{"formula": "hexagonal OsV2C", "sg": "No. 194", "xc": "r2SCAN+DMFT at 600 K with a fixed double counting", "magnetic ions' share of the states at the poorer edge of the gap by DMFT, taken as 0 if there is no gap or a wide band sets it [%]": 0.00, "electronic heat capacity coefficient by DMFT [mJ/(mol K²)]": 5.96}
{"formula": "Rh2As", "sg": "Fm-3m", "xc": "PBEsol+DMFT at 600 K with a fixed double counting", "magnetic ions' share of the states at the poorer edge of the gap by DMFT, taken as 0 if there is no gap or a wide band sets it [%]": 0.00, "electronic heat capacity coefficient by DMFT [mJ/(mol K²)]": 2.7}
{"formula": "hexagonal FeScSi", "sg": "No. 189", "case": "double counting: fixed, bands: pbesol, kelvin: 600", "xc": "PBEsol+DMFT at 600 K with a fixed double counting", "magnetic ions' share of the states at the poorer edge of the gap by DMFT, taken as 0 if there is no gap or a wide band sets it [%]": 0.00, "electronic heat capacity coefficient by DMFT [mJ/(mol K²)]": 27.9}
{"formula": "D024 Ni3Ti", "xc": "PBEsol+DMFT at 600 K with a fixed double counting", "magnetic ions' share of the states at the poorer edge of the gap by DMFT, taken as 0 if there is no gap or a wide band sets it [%]": 0.00, "electronic heat capacity coefficient by DMFT [mJ/(mol K²)]": 2.4}
{"formula": "HfNiSi", "sg": "Pnma", "case": "double counting: fixed, bands: r2scan, kelvin: 600", "xc": "r2SCAN+DMFT at 600 K with a fixed double counting", "magnetic ions' share of the states at the poorer edge of the gap by DMFT, taken as 0 if there is no gap or a wide band sets it [%]": 0.00, "electronic heat capacity coefficient by DMFT [mJ/(mol K²)]": 0.9}
{"formula": "orthorhombic Ga3NiLa4", "sg": "No. 25", "xc": "PBEsol+DMFT at 600 K with a fixed double counting", "magnetic ions' share of the states at the poorer edge of the gap by DMFT, taken as 0 if there is no gap or a wide band sets it [%]": 0.00, "electronic heat capacity coefficient by DMFT [mJ/(mol K²)]": 22.4}
{"formula": "orthorhombic VYSi", "sg": "No. 62", "case": "double counting: fixed, bands: r2scan, kelvin: 600", "xc": "r2SCAN+DMFT at 600 K with a fixed double counting", "magnetic ions' share of the states at the poorer edge of the gap by DMFT, taken as 0 if there is no gap or a wide band sets it [%]": 0.00, "electronic heat capacity coefficient by DMFT [mJ/(mol K²)]": 16.2}
{"formula": "LiLaNi", "sg": "Pnma", "case": "double counting: fixed, bands: pbesol, kelvin: 600", "xc": "PBEsol+DMFT at 600 K with a fixed double counting", "magnetic ions' share of the states at the poorer edge of the gap by DMFT, taken as 0 if there is no gap or a wide band sets it [%]": 0.00, "electronic heat capacity coefficient by DMFT [mJ/(mol K²)]": 5.13}